Within r2SCAN+U, monoclinic Ba<sub>2</sub>Co(BO<sub>3</sub>)<sub>2</sub> [#12] (at 600 K) is found to have a cubic forces at classical thermal displacements percent of harmonic of 20, a four phonon percent of heat carrying phonons scattering of 31 and a tunnelling percent of conductivity of 33.